First-principles data

Formula & Symmetry & Theory & Result \\
\hline
trigonal SrIrRhSe$_6$ & P312, No. 149 & HISS & unit cell volume (9 atoms) 207.1 Å³ \\
orthorhombic Nb$_{11}$Cr & Cmmm, No. 65 & PET-OMat-S (machine-learned potential) & cell volume 426.5 Å³; number of formula units Z 2; volume per atom 17.77 Å³ \\
trigonal Cd$_4$Hg$_2$S$_3$Se$_3$ & P-3m1, No. 164 & DFT-PBE & unit-cell volume 270.9 Å³; number of formula units Z 1 \\
Cs2CaNiCl6 & R-3m & r2SCAN+U+rVV10 & volume of the unit cell (hexagonal axes, Z = 6) 1672 Å³ \\
tetragonal NaPd$_2$H$_2$ & I4/mmm, No. 139 & DFT-r2SCAN & conventional cell volume 134.5 Å³; number of formula units Z 2 \\
MgZn2Se3 & I-4m2 & DFT-r2SCAN & unit cell volume (Z = 2) 286.6 Å³ \\
LuNi2B2C & I4/mmm & DFT-PBEsol & conventional cell volume (Z = 2) 123.3 Å³; volume per atom 10.27 Å³ \\
hexagonal HfNb$_3$N$_4$ & P-6m2, No. 187 & DFT (LDA) & unit cell volume 85.03 Å³; number of atoms in the cell 8 \\
monoclinic ScLu$_5$N$_6$ & C2/m, No. 12 & SevenNet-l3i5 (machine-learned potential) & unit-cell volume 315.1 Å³; number of formula units Z 2; volume per atom 13.13 Å³ \\
orthorhombic RhIrO$_4$ & Cmmm, No. 65 & DFT-PBE & conventional cell volume 129.8 Å³; number of formula units Z 2 \\
monoclinic In$_4$AlAsSb$_4$ & Cm, No. 8 & N12 & cell volume (20 atoms) 643.6 Å³ \\
orthorhombic SnPtO$_4$ & Cmmm, No. 65 & DFT-HSE06 & unit cell volume (Z = 2) 136.4 Å³ \\
monoclinic Nb$_3$W$_2$ & C2/m, No. 12 & DFT-PBEsol & volume of the conventional unit cell (20 atoms) 332.5 Å³ \\
monoclinic FeOCl·2H$_2$O & C2/c, No. 15 & r2SCAN+rVV10 & unit cell volume 450.7 Å³; number of atoms in the cell 36 \\
antimonselite (antimony(III) selenide) & - & MACE-MPA-0+D3(BJ) (machine-learned potential) & unit cell volume 547.5 Å³; number of formula units Z 4 \\
monoclinic K$_2$CaSn$_2$S$_4$ & C2/m, No. 12 & DFT-HSE06 & unit-cell volume (Z = 2) 568.3 Å³ \\